Calculated properties

When BaPbGe2O6 in P4/mmm is calculated with DFT (PBEsol), the unit cell volume (Z = 1) is 117.2 Å³.

We ran r²SCAN+U on RbKCuF4 in Cmcm and found that its cell volume is 451.6 Å³, its number of atoms in the cell is 28 and its volume per atom is 16.13 Å³.

We ran r²SCAN+rVV10 on TaMo2C2 in C2/m and found that its unit cell volume is 118.8 Å³ and its number of formula units Z is 2.

When Co3RuNi4Si4 in Pm is calculated with MACE-MPA-0 (machine-learned potential), the cell volume is 134.8 Å³ and the number of atoms in the cell is 12.